TiCo2Ni in I-4m2, no. 119 by DFT-LDA (remark: another spin order may be lower) → magnetic moment per formula unit 2.02 μB
CrSeS in P6_3mc, no. 186 by r2SCAN+rVV10 → magnetic moment per formula unit 0.00 μB
NaNiCl3 in R-3, no. 148 by SCAN (remark: another spin order may be lower) → magnetic moment per formula unit 2.0 μB
EuCu2GeS4 in P3_121, no. 152 by PBE+U (remark: another spin order may be lower) → magnetic moment per formula unit 7.00 μB